When Ga$_{2}$Ir$_{3}$Mn (space group #164) is calculated with r²SCAN, the stabilisation energy of spiral magnetic order with respect to the lowest-energy collinear order is 0.0 meV per magnetic atom, the spin-spiral rotation angle per unit length is 0 ° per nm, the angle away from parallel or antiparallel alignment for the spiral's nearest rotating spins is 0.00 ° and the share of the cost of twisting the spins removed by exchange frustration is 25 %.